First-principles data

We ran DFT (PBE) on Gd9C2O6Cl2 (space group R-3m) and found that its cell volume (hexagonal axes) is 1002 Å³ and its number of formula units Z is 3.
We ran PW91 on HfTi3O8 (space group P-4m2) and found that its volume of the conventional unit cell is 147.9 Å³, its number of formula units Z is 1 and its volume per atom is 12.32 Å³.
When GaAl2C (space group R-3m) is calculated with r2SCAN meta-GGA, the cell volume (hexagonal axes) is 175.8 Å³ and the number of atoms in the cell is 12.
When Hf4CO (space group P21/c) is calculated with DFT (PBEsol), the cell volume V is 184.8 Å³ and the number of atoms in the cell is 12.